Calculations on β-gallium(III) selenide with r²SCAN yield a magnetic moment of 0.00 μB per formula unit.
With r²SCAN, we obtain for FeNiAs6 [Pn-3] a magnetic moment of 0.00 μB per formula unit.
Calculations on Li₂Fe(CO₃)₂ [P2₁/c] with r²SCAN yield a magnetic moment of 0.00 μB per formula unit.
Calculations on TlCrRhO4 [C2/c] with r²SCAN yield a magnetic moment of 0.01 μB per formula unit.
Calculations on MnV2Te4 [Cm] with PBEsol (remark: doubtful: a reported test of magnetic order or of stability may not show what is said of it; another spin order may be lower) yield a magnetic moment of 3.18 μB per formula unit.
Calculations on LuRh2B [P6222] with r²SCAN yield a magnetic moment of 0.00 μB per formula unit.
Calculations on FeRuRhGe [F4̄3m] with PBEsol+SOC yield a magnetic moment of 4.24 μB per formula unit.
With r2SCAN+rVV10, we obtain for GaCrGeS5 [P1] (remark: the magnetic order is undecided) a magnetic moment of 3.00 μB per formula unit.
Calculations on BaLa₂CdO₅ [I4/mcm] with r²SCAN yield a magnetic moment of 0.00 μB per formula unit.
With PBEsol, we obtain for Fe6Be3Ga2Si5 [P4/mmm] (remark: the magnetic order is undecided) a magnetic moment of 0.15 μB per formula unit.
With r2SCAN+rVV10, we obtain for CaGaN [P4/nmm] a magnetic moment of 0.00 μB per formula unit.
With r²SCAN, we obtain for VSTe [P3m1] (remark: other calculations of this phase find no net moment) a magnetic moment of 1.36 μB per formula unit.
With r2SCAN+U, we obtain for Ba₂Sr₂Ni₈V₇MoO₃₂ [P1] a magnetic moment of 0.00 μB per formula unit.
With r2SCAN+rVV10, we obtain for Zr₂PtSb₄ [Cmcm] a magnetic moment of 0.00 μB per formula unit.
Calculations on WIr [Pnma] with r²SCAN yield a magnetic moment of 0.00 μB per formula unit.
Calculations on pyrite-type GeN₂ with r²SCAN yield a magnetic moment of 0.00 μB per formula unit.
Calculations on CuAlF6 [R-3] with optPBE-vdW yield a magnetic moment of 2.0 μB per formula unit.
Calculations on Ho₂CdGe₂ [P4/mbm] with r²SCAN (remark: 4f moments left out) yield a magnetic moment of 0.00 μB per formula unit.
With r2SCAN+rVV10, we obtain for BaGa2GeTe5 [P-1] a magnetic moment of 0.00 μB per formula unit.
With r2SCAN+rVV10, we obtain for Rb₂Te₂ [Pbam] a magnetic moment of 0.00 μB per formula unit.
With r2SCAN+rVV10, we obtain for U(BH4)4 [Cmcm] a magnetic moment of 2.00 μB per formula unit.
Calculations on MnCu₁₄Sn [P4/mmm] with HSE06 (remark: another spin order may be lower) yield a magnetic moment of 4.57 μB per formula unit.
Calculations on Hf₂Zr₂Zn₃ [P6/mmm] with r²SCAN yield a magnetic moment of 0.00 μB per formula unit.
Calculations on CoNiCu₆ [P3m1] with r²SCAN (remark: another spin order may be lower) yield a magnetic moment of 2.14 μB per formula unit.
Calculations on NaNbSiSb [P4/nmm] with r2SCAN+rVV10 yield a magnetic moment of 0.00 μB per formula unit.
With LDA, we obtain for HfV₃S₃Se₅ [P3m1] (remark: another spin order may be lower) a magnetic moment of 2.99 μB per formula unit.
Calculations on Mn₅Co₆In [Cmmm] with BEEF-vdW (remark: another spin order may be lower) yield a magnetic moment of 20.07 μB per formula unit.
With r²SCAN, we obtain for Cu2ScO4 [I41/a] a magnetic moment of 0.00 μB per formula unit.
With r²SCAN, we obtain for PrCuSn₂ [Cmcm] (remark: 4f moments left out) a magnetic moment of 0.00 μB per formula unit.
Calculations on Ba₆IrSb [R3] with r²SCAN (remark: the magnetic order is undecided) yield a magnetic moment of 1.67 μB per formula unit.
With PBE, we obtain for NbBeSi [P4/nmm] a magnetic moment of 0.00 μB per formula unit.
With r2SCAN+rVV10, we obtain for In₂AsN [I4/mcm] a magnetic moment of 0.00 μB per formula unit.